Simulation summary

Formula & Symmetry & Functional & Largest clamped electro-optic coefficient [pm/V] & Maximum clamped electro-optic figure of merit n³r [pm/V] & max. n³r^S/ε (ε parallel to the field) [pm/V] \\
\hline
TiLi6Si2O9 & No. 36 & at 0 K, r2SCAN & 0.47 & 2.2 & 0.27 \\